Formula	Symmetry	Case	Method	Remark	Result
Ba₃SrNb₂O₉ (barium strontium niobium oxide)	P6₃/m	-	r²SCAN	-	Froehlich coupling parameter of the electron polaron 5.28; electron polaron binding energy 293 meV; average ħω_LO 51 meV
TlAg₂PdBr₈ (thallium silver palladium bromide)	P2/m	-	r2SCAN+rVV10	-	volume per atom 27.4 Å3/atom
FrLiCdTe2	I-4m2	-	r2SCAN+rVV10 shifted to the HSE06 gap	-	theoretical blueshift of the absorption onset from the bandgap 0.04 eV; threshold energy for direct absorption of 10 per micrometer 3.17 eV; α_dir(589 nm) 0.00 per μm; ideal solar cell efficiency for a 0.5 μm thick absorber with direct absorption only 15.8 %
Ca6Sn2NS	Fm-3m	-	r2SCAN+rVV10	-	Drude plasma frequency 2.66 eV; √⟨v_F²⟩ 3.39 ×10⁵ m/s; ρλ 28.8 ×10⁻¹⁶ Ω m²
ZnTaO₃ (zinc tantalum oxide)	P1̄	hole carriers	r2SCAN + spin-orbit coupling	-	thermoelectric power at 300 K and a carrier density of 1e+18 cm⁻³ 585 μV K⁻¹; thermoelectric power at 300 K and a carrier density of 1e+19 cm⁻³ 387 μV K⁻¹; thermoelectric power at 300 K and a carrier density of 1e+20 cm⁻³ 194 μV K⁻¹; thermoelectric power at 300 K and a carrier density of 1e+21 cm⁻³ 50 μV K⁻¹
GaN–a-Ti₀.₆B₀.₄O₁.₈ interface	-	-	r2SCAN with hybrid band edges	a learned potential made the glass; this method failed a lab check: barrier for electrons	conduction-band offset ΔE_c (Ti₀.₆B₀.₄O₁.₈ minus GaN) 1.28 eV
eta-Ti₃NiAl₂O	-	-	r²SCAN	-	mean atoms-in-molecules (AIM) charge on Ti 1.17 e; mean atoms-in-molecules (AIM) charge on Ni -3.16 e; mean atoms-in-molecules (AIM) charge on Al 0.57 e; mean atoms-in-molecules (AIM) charge on O -1.49 e
inverse weberite MnVF₅·2H₂O	-	-	r2SCAN+U	-	mean Mn spin magnetic moment including the spin polarization it induces 5 μ_B; mean V spin magnetic moment including the spin polarization it induces 2 μ_B
Rb₂K₂BeP₂ (rubidium potassium beryllium phosphide)	R3̄m	-	r2SCAN+rVV10	-	rubidium electric field gradient (V_zz) -0.47 ×10²¹ V/m²; asymmetry parameter of the electric field gradient at Rb 0.00; abs(C_Q) for Rb 1.53 MHz; highest-frequency Rb NQR line 0.764 MHz; potassium electric field gradient (V_zz) 2.97 ×10²¹ V/m²; asymmetry parameter of the electric field gradient at K 0.00
LiEu4Ti3O12	P-1	-	r²SCAN	-	density of states at the Fermi energy 0.69 per eV per atom
As2 Ba1 S4	P1	-	r²SCAN	-	r²SCAN energy gap without spin-orbit interaction 2.19 eV
Ti3Ag3Pt2	R-3m	1 + 1 superlattice	PBEsol+DMFT	-	largest local d moment surviving at long times in the paramagnet 0.382 μ_B; maximum short-time (τ = 0) d-shell moment 1.671 μ_B; quasiparticle mass enhancement 1.291